Q: What does r2SCAN+rVV10 give for C21H12 (R3c, rhombohedral)?
A: The bulk modulus is 13 GPa.